Calculations on Mo3PtGaN (space group P213) with r2SCAN meta-GGA yield a Ga quadrupolar coupling magnitude of 5.05 MHz, a frequency of the uppermost Ga NQR line of 2.52 MHz and an electric field gradient V_zz at N of -0.04 ×10²¹ V/m². With r2SCAN+rVV10, we obtain for Na3Ba3SbAs2 (space group P-62m) a Ba quadrupolar coupling magnitude of 64.8 MHz, a frequency of the uppermost Ba NQR line of 32.5 MHz, an electric field gradient V_zz at Sb of -5.69 ×10²¹ V/m², an asymmetry parameter of the electric field gradient at Sb of 0.00, a Sb quadrupolar coupling magnitude of 74.7 MHz and a frequency of the uppermost Sb NQR line of 22.4 MHz. Calculations on tetragonal Nd2MgGe2 (space group P4/mbm, tetragonal) with r2SCAN meta-GGA yield a Ge quadrupolar coupling magnitude of 42.3 MHz and a frequency of the uppermost Ge NQR line of 6.48 MHz. Calculations on trigonal KSc(SO4)2 (space group P-3m1, trigonal) with r2SCAN meta-GGA yield a Sc quadrupolar coupling magnitude of 0.187 MHz, a frequency of the uppermost Sc NQR line of 0.040 MHz, an electric field gradient V_zz at S of -3.64 ×10²¹ V/m², an asymmetry parameter of the electric field gradient at S of 0.00, a S quadrupolar coupling magnitude of 6.11 MHz and a frequency of the uppermost S NQR line of 3.05 MHz. Calculations on cubic Ca3Ru4Si4 (space group I-43m, cubic) with r2SCAN meta-GGA yield a Ru quadrupolar coupling magnitude of 59.4 MHz, a frequency of the uppermost Ru NQR line of 17.8 MHz, an electric field gradient V_zz at Si of -3.82 ×10²¹ V/m² and an asymmetry parameter of the electric field gradient at Si of 0.00. With r2SCAN+U, we obtain for Ti2NbO6 (space group P-31m) a Nb quadrupolar coupling magnitude of 13.9 MHz, a frequency of the uppermost Nb NQR line of 2.32 MHz, an electric field gradient V_zz at O of -3.03 ×10²¹ V/m², an asymmetry parameter of the electric field gradient at O of 0.67, an O quadrupolar coupling magnitude of 1.87 MHz and a frequency of the uppermost O NQR line of 0.524 MHz. With r2SCAN meta-GGA, we obtain for rhombohedral Sc2MgPd4Ga (space group R-3m, rhombohedral) a Mg quadrupolar coupling magnitude of 0.286 MHz, a frequency of the uppermost Mg NQR line of 0.086 MHz, an electric field gradient V_zz at Ga of -0.12 ×10²¹ V/m², an asymmetry parameter of the electric field gradient at Ga of 0.00, a Ga quadrupolar coupling magnitude of 0.488 MHz and a frequency of the uppermost Ga NQR line of 0.244 MHz. Calculations on Cr2VTe4 (space group C2/m) with r2SCAN meta-GGA yield a V quadrupolar coupling magnitude of 1.69 MHz and a frequency of the uppermost V NQR line of 0.363 MHz. With r2SCAN+U, we obtain for TiVO4 (space group P2/c) a V quadrupolar coupling magnitude of 9.51 MHz and a frequency of the uppermost V NQR line of 2.04 MHz. Calculations on monoclinic IrSbAs (space group P21/c, monoclinic) with r2SCAN meta-GGA yield an As quadrupolar coupling magnitude of 55.6 MHz and a frequency of the uppermost As NQR line of 32.1 MHz. With r2SCAN meta-GGA, we obtain for orthorhombic BaNiZn2 (space group Cmcm, orthorhombic) a Ni quadrupolar coupling magnitude of 15.3 MHz, a frequency of the uppermost Ni NQR line of 7.72 MHz, an electric field gradient V_zz at Zn of 6.43 ×10²¹ V/m², an asymmetry parameter of the electric field gradient at Zn of 0.17, a Zn quadrupolar coupling magnitude of 19.0 MHz and a frequency of the uppermost Zn NQR line of 5.65 MHz. Calculations on C14H16N6NiO4S2 (space group P-1) with r2SCAN+rVV10 yield a S quadrupolar coupling magnitude of 36.5 MHz and a frequency of the uppermost S NQR line of 18.3 MHz.